Simulation summary

## Ag₂Te₃ (Immm, orthorhombic), (001)-oriented surface, thickness t = 14.9 Å
MS-B86bl results
remark: doubtful: it includes the strain energy of another functional's geometry
surface energy σ: 0.14 J m⁻²

## La₄Sc₄PS₁₀Cl (P1, triclinic), (101̄)-oriented surface
DFT-r2SCAN results
surface energy σ: 0.66 J m⁻²

## TiVC₂ (P6₃/mmc, hexagonal), (112̄0)-oriented surface, thickness t = 4.5 Å
HSEsol results
remark: doubtful: it includes the strain energy of another functional's geometry
surface energy σ: 3.61 J m⁻²

## WC-type molybdenum monocarbide, (303̄1)-oriented surface
DFT-r2SCAN results
surface energy σ: 3.48 J m⁻²

## gallium(III) telluride (I4̄2d, tetragonal), (107)-oriented surface
r2SCAN+rVV10 results
surface energy σ: 0.49 J m⁻²

## KSn₄Te₅ (C2/m, monoclinic), (312̄)-oriented surface
r2SCAN+rVV10 results
surface energy σ: 0.28 J m⁻²

## Ti₅Ta₇C₈ (R3m, rhombohedral), (202̄5)-oriented surface
DFT-r2SCAN results
surface energy σ: 2.35 J m⁻²

## Ta₅Ru₆Ni (Immm, orthorhombic), (001)-oriented surface, thickness t = 12.8 Å
DFT-PBEsol results
surface energy σ: 2.81 J m⁻²

## Zr₃P (Pnma, orthorhombic), (001)-oriented surface
DFT-PBEsol results
surface energy σ: 2.03 J m⁻²

## YZr₄O₉ (P1, triclinic), (11̄1)-oriented surface
DFT-r2SCAN results
remark: may be polar
surface energy σ: 1.10 J m⁻²

## Ag₆Pb₃ZnFe₂S₁₂ (I4̄, tetragonal), (001)-oriented surface
DFT-r2SCAN results
surface energy σ: 0.36 J m⁻²

## ZrCuSiAs-type LaMnAsO (P4/nmm), (101) surface
DFT-r2SCAN results
surface energy σ: 1.00 J m⁻²